* GeIrMnZr (F-43m, No. 216): r²SCAN volume of the conventional unit cell 237.7 Å³, number of formula units Z 4
* (SCl3)(ICl4) (Cm): r²SCAN+D4 volume of the conventional unit cell 546.8 Å³, number of formula units Z 2
* As<sub>2</sub>Ga<sub>4</sub>P<sub>3</sub>Sb (Cm, No. 8): SevenNet-0 (machine-learned potential) (remark: doubtful: it relaxed to a cell whose proportions differ from the given one's by over 8%) volume of the conventional unit cell 463.3 Å³, number of formula units Z 2
* F<sub>6</sub>HfZn (Fm-3m, No. 225): PBE volume of the conventional unit cell 538.3 Å³, number of formula units Z 4